{"formula": "Ba4SrO5", "sg": "I4/m", "xc": "diffusion Monte Carlo on cohesion (with LDA's fixed nodes)", "DMC cohesive energy [eV/atom]": 5.16}